First-principles data

As$_{4}$S$_{3}$SiY$_{8}$ [R$\bar{3}$m] by r²SCAN => electric field gradient V$_{zz}$ at Si -0.25 ×10²¹ V/m², (V$_{xx}$ − V$_{yy}$)/V$_{zz}$ at the Si site 0.00, electric field gradient V$_{zz}$ at S 1.36 ×10²¹ V/m², (V$_{xx}$ − V$_{yy}$)/V$_{zz}$ at the S site 0.04, S NQCC (absolute value) 2.29 MHz, position of the highest-frequency peak in the sulfur NQR spectrum 1.14 MHz